Computed values

Ba3Fe2TeO9 in P63mc | r²SCAN+U | vibrational free energy (50 K): 57 meV/atom | vibrational free energy (100 K): 54 meV/atom | vibrational free energy (200 K): 43 meV/atom | vibrational free energy (298 K): 22 meV/atom | vibrational free energy (600 K): -77 meV/atom | vibrational free energy (1000 K): -266 meV/atom
CrV(PO4)2F2 in P-1 | r²SCAN+U | vibrational free energy (50 K): 89 meV/atom | vibrational free energy (100 K): 88 meV/atom | vibrational free energy (200 K): 82 meV/atom | vibrational free energy (298 K): 69 meV/atom | vibrational free energy (600 K): -1 meV/atom | vibrational free energy (1000 K): -146 meV/atom
Lu2ZnO4 in C2/m | DFT (r2SCAN) | vibrational free energy (50 K): 57 meV/atom | vibrational free energy (100 K): 55 meV/atom | vibrational free energy (200 K): 43 meV/atom | vibrational free energy (298 K): 23 meV/atom | vibrational free energy (600 K): -77 meV/atom | vibrational free energy (1000 K): -265 meV/atom
CaVO2 in R-3m | r²SCAN+U | vibrational free energy (50 K): 61 meV/atom | vibrational free energy (100 K): 61 meV/atom | vibrational free energy (200 K): 54 meV/atom | vibrational free energy (298 K): 39 meV/atom | vibrational free energy (600 K): -43 meV/atom | vibrational free energy (1000 K): -208 meV/atom
AgBO2 in I-42d | DFT (r2SCAN) | vibrational free energy (50 K): 86 meV/atom | vibrational free energy (100 K): 84 meV/atom | vibrational free energy (200 K): 75 meV/atom | vibrational free energy (298 K): 60 meV/atom | vibrational free energy (600 K): -19 meV/atom | vibrational free energy (1000 K): -175 meV/atom
RbBrO4 in Pnma | DFT (r2SCAN) | vibrational free energy (50 K): 62 meV/atom | vibrational free energy (100 K): 56 meV/atom | vibrational free energy (200 K): 37 meV/atom | vibrational free energy (298 K): 9 meV/atom | vibrational free energy (600 K): -111 meV/atom | vibrational free energy (1000 K): -325 meV/atom
AuInS2 in P63/mmc | DFT (r2SCAN) | vibrational free energy (50 K): 33 meV/atom | vibrational free energy (100 K): 27 meV/atom | vibrational free energy (200 K): 5 meV/atom | vibrational free energy (298 K): -27 meV/atom | vibrational free energy (600 K): -169 meV/atom | vibrational free energy (1000 K): -416 meV/atom
Ca4Ta2O9 in P21/c | DFT (r2SCAN) | vibrational free energy (50 K): 62 meV/atom | vibrational free energy (100 K): 61 meV/atom | vibrational free energy (200 K): 51 meV/atom | vibrational free energy (298 K): 34 meV/atom | vibrational free energy (600 K): -56 meV/atom | vibrational free energy (1000 K): -231 meV/atom
vacancy-ordered double perovskite Rb2PdCl6 | r²SCAN+rVV10 | vibrational free energy (50 K): 28 meV/atom | vibrational free energy (100 K): 22 meV/atom | vibrational free energy (200 K): -1 meV/atom | vibrational free energy (298 K): -35 meV/atom | vibrational free energy (600 K): -184 meV/atom | vibrational free energy (1000 K): -439 meV/atom
Er2SiO4S in Cmce | DFT (r2SCAN) | vibrational free energy (50 K): 71 meV/atom | vibrational free energy (100 K): 69 meV/atom | vibrational free energy (200 K): 58 meV/atom | vibrational free energy (298 K): 41 meV/atom | vibrational free energy (600 K): -49 meV/atom | vibrational free energy (1000 K): -223 meV/atom
Ba4Ir3NbO12 in R-3m | DFT (r2SCAN) | vibrational free energy (50 K): 58 meV/atom | vibrational free energy (100 K): 55 meV/atom | vibrational free energy (200 K): 43 meV/atom | vibrational free energy (298 K): 23 meV/atom | vibrational free energy (600 K): -77 meV/atom | vibrational free energy (1000 K): -266 meV/atom
InGa3O6 in Cm | DFT (r2SCAN) | vibrational free energy (50 K): 68 meV/atom | vibrational free energy (100 K): 67 meV/atom | vibrational free energy (200 K): 57 meV/atom | vibrational free energy (298 K): 41 meV/atom | vibrational free energy (600 K): -45 meV/atom | vibrational free energy (1000 K): -214 meV/atom
TaNi3 in Pmmn | DFT (r2SCAN) | vibrational free energy (50 K): 35 meV/atom | vibrational free energy (100 K): 32 meV/atom | vibrational free energy (200 K): 17 meV/atom | vibrational free energy (298 K): -9 meV/atom | vibrational free energy (600 K): -131 meV/atom | vibrational free energy (1000 K): -352 meV/atom
KMnBr3 in Pnma | r²SCAN+U+rVV10 | vibrational free energy (50 K): 19 meV/atom | vibrational free energy (100 K): 12 meV/atom | vibrational free energy (200 K): -16 meV/atom | vibrational free energy (298 K): -56 meV/atom | vibrational free energy (600 K): -222 meV/atom | vibrational free energy (1000 K): -502 meV/atom
YCuF5 in C2/c | DFT (r2SCAN) | vibrational free energy (50 K): 47 meV/atom | vibrational free energy (100 K): 45 meV/atom | vibrational free energy (200 K): 31 meV/atom | vibrational free energy (298 K): 8 meV/atom | vibrational free energy (600 K): -101 meV/atom | vibrational free energy (1000 K): -304 meV/atom
Ca2BiVO6 in Cmc21 | DFT (r2SCAN) | vibrational free energy (50 K): 63 meV/atom | vibrational free energy (100 K): 61 meV/atom | vibrational free energy (200 K): 49 meV/atom | vibrational free energy (298 K): 30 meV/atom | vibrational free energy (600 K): -65 meV/atom | vibrational free energy (1000 K): -246 meV/atom
V2O2F3 in P-1 | r²SCAN+U | vibrational free energy (50 K): 65 meV/atom | vibrational free energy (100 K): 64 meV/atom | vibrational free energy (200 K): 56 meV/atom | vibrational free energy (298 K): 42 meV/atom | vibrational free energy (600 K): -41 meV/atom | vibrational free energy (1000 K): -206 meV/atom
Zn3Al2Se6 in R3 | DFT (r2SCAN) | vibrational free energy (50 K): 33 meV/atom | vibrational free energy (100 K): 28 meV/atom | vibrational free energy (200 K): 8 meV/atom | vibrational free energy (298 K): -22 meV/atom | vibrational free energy (600 K): -157 meV/atom | vibrational free energy (1000 K): -396 meV/atom
Cs2NaCo(CN)6 in P21/c | DFT (r2SCAN) | vibrational free energy (50 K): 92 meV/atom | vibrational free energy (100 K): 88 meV/atom | vibrational free energy (200 K): 72 meV/atom | vibrational free energy (298 K): 49 meV/atom | vibrational free energy (600 K): -59 meV/atom | vibrational free energy (1000 K): -252 meV/atom
Rb6Si2O7 in P21/c | DFT (r2SCAN) | vibrational free energy (50 K): 56 meV/atom | vibrational free energy (100 K): 52 meV/atom | vibrational free energy (200 K): 34 meV/atom | vibrational free energy (298 K): 7 meV/atom | vibrational free energy (600 K): -112 meV/atom | vibrational free energy (1000 K): -325 meV/atom
Ba2Sr2Y2Cu6O13 in Fmm2 | DFT (r2SCAN) | vibrational free energy (50 K): 50 meV/atom | vibrational free energy (100 K): 48 meV/atom | vibrational free energy (200 K): 35 meV/atom | vibrational free energy (298 K): 13 meV/atom | vibrational free energy (600 K): -93 meV/atom | vibrational free energy (1000 K): -292 meV/atom
Fr3Fe2Cl9 in P63/mmc | r²SCAN+U+rVV10 | vibrational free energy (50 K): 25 meV/atom | vibrational free energy (100 K): 18 meV/atom | vibrational free energy (200 K): -9 meV/atom | vibrational free energy (298 K): -46 meV/atom | vibrational free energy (600 K): -204 meV/atom | vibrational free energy (1000 K): -473 meV/atom
langbeinite K2Ni2(SO4)3 | r²SCAN+U | vibrational free energy (50 K): 86 meV/atom | vibrational free energy (100 K): 84 meV/atom | vibrational free energy (200 K): 73 meV/atom | vibrational free energy (298 K): 55 meV/atom | vibrational free energy (600 K): -32 meV/atom | vibrational free energy (1000 K): -199 meV/atom
Cu2NiO2 in C2/c | r²SCAN+U | vibrational free energy (50 K): 55 meV/atom | vibrational free energy (100 K): 52 meV/atom | vibrational free energy (200 K): 37 meV/atom | vibrational free energy (298 K): 14 meV/atom | vibrational free energy (600 K): -94 meV/atom | vibrational free energy (1000 K): -294 meV/atom